{"formula": "Pd2Si", "sg": "P-62m, hexagonal", "xc": "r2SCAN + SOC", "remark": "The undoped crystal's own electrons and holes change the coefficient by 10 μV/K or more up to 10²¹ per cm³ at 300 K, up to 10²¹ at 600 K and up to 10²¹ at 900 K, and the second set's often at heavier doping and lower temperature too. Those values hang on the overlap, and on giving electrons and holes the same relaxation time. HSE06 gives these bands no gap", "intrinsic electrical conductivity in the a direction divided by the relaxation time at 300 K [×10¹⁸ per Ω m s]": 350, "intrinsic electrical conductivity in the a direction divided by the relaxation time at 600 K [×10¹⁸ per Ω m s]": 350, "intrinsic electrical conductivity in the a direction divided by the relaxation time at 900 K [×10¹⁸ per Ω m s]": 350, "relaxation-time-normalized electrical conductivity of the undoped crystal parallel to the c axis at 300 K [×10¹⁸ per Ω m s]": 490, "relaxation-time-normalized electrical conductivity of the undoped crystal parallel to the c axis at 600 K [×10¹⁸ per Ω m s]": 490, "relaxation-time-normalized electrical conductivity of the undoped crystal parallel to the c axis at 900 K [×10¹⁸ per Ω m s]": 480}
{"formula": "ordered PtTe0.5Se1.5", "sg": "C2/m, monoclinic", "xc": "HSE06 + SOC", "undoped electrical conductivity over relaxation time along the third principal axis at 300 K [×10¹⁸ per Ω m s]": 0.0097, "undoped electrical conductivity over relaxation time along the third principal axis at 600 K [×10¹⁸ per Ω m s]": 0.42, "undoped electrical conductivity over relaxation time along the third principal axis at 900 K [×10¹⁸ per Ω m s]": 1.8}
{"formula": "InMo3Se3", "sg": "P6_3/m, hexagonal", "xc": "HSE06 + SOC", "intrinsic electrical conductivity in the a direction divided by the relaxation time at 300 K [×10¹⁸ per Ω m s]": 0.45, "intrinsic electrical conductivity in the a direction divided by the relaxation time at 600 K [×10¹⁸ per Ω m s]": 0.42, "intrinsic electrical conductivity in the a direction divided by the relaxation time at 900 K [×10¹⁸ per Ω m s]": 0.43, "relaxation-time-normalized electrical conductivity of the undoped crystal parallel to the c axis at 300 K [×10¹⁸ per Ω m s]": 190, "relaxation-time-normalized electrical conductivity of the undoped crystal parallel to the c axis at 600 K [×10¹⁸ per Ω m s]": 220, "relaxation-time-normalized electrical conductivity of the undoped crystal parallel to the c axis at 900 K [×10¹⁸ per Ω m s]": 220}
{"formula": "InTeSe3", "sg": "P21/m", "xc": "r2SCAN + SOC", "remark": "The undoped crystal's own electrons and holes change the coefficient by 10 μV/K or more up to 10²¹ per cm³ at 300 K, up to 10²¹ at 600 K and up to 10²¹ at 900 K, and the second set's often at heavier doping and lower temperature too. Those values hang on the overlap, and on giving electrons and holes the same relaxation time. r2SCAN can close a real gap. HSE06 gives these bands no gap", "undoped electrical conductivity over relaxation time along the third principal axis at 300 K [×10¹⁸ per Ω m s]": 1.5, "undoped electrical conductivity over relaxation time along the third principal axis at 600 K [×10¹⁸ per Ω m s]": 3.5, "undoped electrical conductivity over relaxation time along the third principal axis at 900 K [×10¹⁸ per Ω m s]": 5.9}
{"formula": "Tl2HgSnTe4", "sg": "I-42m, tetragonal", "xc": "HSE06 + SOC", "undoped electrical conductivity over relaxation time at 300 K [×10¹⁸ per Ω m s]": 0.0012, "undoped electrical conductivity over relaxation time at 600 K [×10¹⁸ per Ω m s]": 0.12, "undoped electrical conductivity over relaxation time at 900 K [×10¹⁸ per Ω m s]": 0.74}
{"formula": "Pd2As", "sg": "Cmc2_1, orthorhombic", "xc": "r2SCAN + SOC", "remark": "The undoped crystal's own electrons and holes change the coefficient by 10 μV/K or more up to 10²¹ per cm³ at 300 K, up to 10²¹ at 600 K and up to 10²¹ at 900 K, and the second set's often at heavier doping and lower temperature too. Those values, of which some even have their sign reversed, hang on the overlap, and on giving electrons and holes the same relaxation time. r2SCAN can close a real gap. HSE06 gives these bands no gap", "relaxation-time-normalized electrical conductivity of the undoped crystal parallel to the c axis at 300 K [×10¹⁸ per Ω m s]": 150, "relaxation-time-normalized electrical conductivity of the undoped crystal parallel to the c axis at 600 K [×10¹⁸ per Ω m s]": 160, "relaxation-time-normalized electrical conductivity of the undoped crystal parallel to the c axis at 900 K [×10¹⁸ per Ω m s]": 170}
{"formula": "CuSiAsS", "sg": "R3m, rhombohedral", "xc": "HSE06 + SOC", "undoped electrical conductivity over relaxation time at 600 K [×10¹⁸ per Ω m s]": 0.00077, "undoped electrical conductivity over relaxation time at 900 K [×10¹⁸ per Ω m s]": 0.035}
{"formula": "Y3Pd2Si3", "sg": "Cmcm, orthorhombic", "xc": "r2SCAN + SOC", "remark": "The undoped crystal's own electrons and holes change the coefficient by 10 μV/K or more up to 10²¹ per cm³ at 300 K, up to 10²¹ at 600 K and up to 10²¹ at 900 K, and the second set's often at heavier doping and lower temperature too. Those values hang on the overlap, and on giving electrons and holes the same relaxation time. HSE06 gives these bands no gap", "relaxation-time-normalized electrical conductivity of the undoped crystal parallel to the c axis at 300 K [×10¹⁸ per Ω m s]": 42, "relaxation-time-normalized electrical conductivity of the undoped crystal parallel to the c axis at 600 K [×10¹⁸ per Ω m s]": 42, "relaxation-time-normalized electrical conductivity of the undoped crystal parallel to the c axis at 900 K [×10¹⁸ per Ω m s]": 44}
{"formula": "BeCdSn2As4", "sg": "I-42m, tetragonal", "xc": "HSE06 + SOC", "undoped electrical conductivity over relaxation time at 300 K [×10¹⁸ per Ω m s]": 1e-05, "undoped electrical conductivity over relaxation time at 600 K [×10¹⁸ per Ω m s]": 0.012, "undoped electrical conductivity over relaxation time at 900 K [×10¹⁸ per Ω m s]": 0.18}
{"formula": "Cu3AuS2", "sg": "P1", "xc": "HSE06 + SOC", "undoped electrical conductivity over relaxation time at 600 K [×10¹⁸ per Ω m s]": 8.6e-05, "undoped electrical conductivity over relaxation time at 900 K [×10¹⁸ per Ω m s]": 0.0060}
{"formula": "Sr2CaTe3", "sg": "P-3m1, trigonal", "xc": "r2SCAN + SOC", "intrinsic electrical conductivity in the a direction divided by the relaxation time at 900 K [×10¹⁸ per Ω m s]": 0.00014, "relaxation-time-normalized electrical conductivity of the undoped crystal parallel to the c axis at 900 K [×10¹⁸ per Ω m s]": 0.00014}
{"formula": "Sc2GeS4", "sg": "Pnma", "xc": "r2SCAN + SOC", "intrinsic electrical conductivity in the a direction divided by the relaxation time at 900 K [×10¹⁸ per Ω m s]": 0.00077, "undoped electrical conductivity over relaxation time along the b axis at 900 K [×10¹⁸ per Ω m s]": 0.0025, "relaxation-time-normalized electrical conductivity of the undoped crystal parallel to the c axis at 900 K [×10¹⁸ per Ω m s]": 0.0011}
{"formula": "BaSr2Bi2", "sg": "P-3m1, trigonal", "xc": "r2SCAN + SOC", "remark": "The undoped crystal's own electrons and holes change the coefficient by 10 μV/K or more up to 10¹⁸ per cm³ at 900 K, and the second set's often at heavier doping and lower temperature too. Those values hang on the gap, and on giving electrons and holes the same relaxation time. r2SCAN usually makes a gap too narrow. HSE06 gives these bands a gap of 1.01 eV", "undoped electrical conductivity over relaxation time at 600 K [×10¹⁸ per Ω m s]": 0.00027, "undoped electrical conductivity over relaxation time at 900 K [×10¹⁸ per Ω m s]": 0.015}
{"formula": "Sr2AgCuO4", "sg": "P4/mmm, tetragonal", "xc": "HSE06 + SOC", "undoped electrical conductivity over relaxation time at 300 K [×10¹⁸ per Ω m s]": 130, "undoped electrical conductivity over relaxation time at 600 K [×10¹⁸ per Ω m s]": 130, "undoped electrical conductivity over relaxation time at 900 K [×10¹⁸ per Ω m s]": 130}
{"formula": "La2CuSbS5", "sg": "Ima2", "xc": "r2SCAN + SOC", "undoped electrical conductivity over relaxation time at 900 K [×10¹⁸ per Ω m s]": 0.00028}
{"formula": "MgGe2Se3", "sg": "Immm, orthorhombic", "xc": "r2SCAN + SOC", "remark": "The undoped crystal's own electrons and holes change the coefficient by 10 μV/K or more up to 10¹⁹ per cm³ at 900 K, and the second set's often at heavier doping and lower temperature too. Those values hang on the gap, and on giving electrons and holes the same relaxation time. r2SCAN usually makes a gap too narrow. HSE06 gives these bands a gap of 0.88 eV", "undoped electrical conductivity over relaxation time at 600 K [×10¹⁸ per Ω m s]": 0.015, "undoped electrical conductivity over relaxation time at 900 K [×10¹⁸ per Ω m s]": 0.27}